Crystal; Symmetry; Theory; Field gradient Vzz (N) [×10²¹ V/m²]; Field gradient's asymmetry (N); Quadrupole coupling size (N) [MHz]; Highest NQR line (N) [MHz]
C5H5Br2N; Pca21, orthorhombic; r2SCAN+rVV10; 2.69; 0.20; 1.33; 1.07